First-principles data

Mo2 O16 P4 Sr1 in No. 14, temperature: 600 K / r²SCAN+U / κ_L along a in a single 100 nm grain: 1.1 W m-1 K-1 / b-axis lattice thermal conductivity of a single 100 nm grain: 1.1 W m-1 K-1 / single-grain lattice thermal conductivity κ_l (c axis, 100 nm grain): 1.2 W m-1 K-1